Calculated properties

Q: What does r2SCAN + spin-orbit coupling give for CB electrons in CaAgAlF6 in P-31c, #163?
A: The peak relaxation-time-normalized power factor at 300 K is 3.2 ×10¹⁰ W/(m K² s) and the peak relaxation-time-normalized power factor at 600 K is 9.3 ×10¹⁰ W/(m K² s).

Task: estimate the HSE06 result for WInO4 in P-3m1, #164.
Answer: crystallographic density D_x 5.287 g/cm³, nearest-neighbor distance averaged over all atoms 1.903 Å, unit cell dimension a 5.895 Å, c lattice constant 7.571 Å and avg. NN distance at the W site (4 neighbors) 1.776 Å

Q: What does HSE06 give for diffusion of interstitial B in HfZrO4 in Pc, #7 (ordered ferroelectric, charge state +3)?
A: The E_m along [1 0 0] is 0.81 eV.

Task: estimate the mBEEF result for LaScPd2Ga2(10-10) surface in P-3m1, #164 (7.7-Å-thick slab).
Answer: DOS near E_F (about ±0.2 eV) 0.803 states/eV per atom

Q: What does HISS give for Ni3Cu(010) surface in C2/m, #12 (4.9-Å-thick slab) (remark: doubtful: the run may have ended in a false, metastable or unconverged electronic or spin state)?
A: The DOS near E_F (about ±0.2 eV) is 0.240 states/eV per atom, the electron spin polarization in an energy window around E_F is 4.56 % and the maximum site-projected spin moment is 0.981 Bohr magnetons.

Q: What does r2SCAN and r2SCAN+rVV10 give for TaOI2 in C2/m, #12?
A: The static ε_r is 20.2.

Task: estimate the r2SCAN+rVV10 result for K2NaInI4 in P2/m, #10.
Answer: energy above hull (E_hull) 34 meV atom⁻¹, cohesive energy 2.74 eV per atom, crystallographic density D_x 3.73 g/cm³ and heat of formation with spin-orbit effects included -1.296 eV per atom

Q: What does r2SCAN give for Pb4SnS3Se2 in Imm2, #44?
A: The calculated E_gap is 0.38 eV.